Simulation summary

PBEsol gives NiTiSc [Pnma, no. 62] a cell volume of 195.6 Å³, a number of formula units Z of 4 and a volume per atom of 16.30 Å³. r2SCAN+D3(BJ)-ATM+SOC gives In2CuAgSe4 [I-4, no. 82] a unit cell volume (16 atoms) of 414.5 Å³. PET-OMAD-S (machine-learned potential) gives HgPb3S4 [P1, no. 1] a unit-cell volume of 404.4 Å³, a number of formula units Z of 2 and a volume per atom of 25.27 Å³. SevenNet-l3i5 (machine-learned potential) gives MgCu2SiSe3Te [Cm] a conventional cell volume of 383.2 Å³ and a number of atoms in the cell of 16.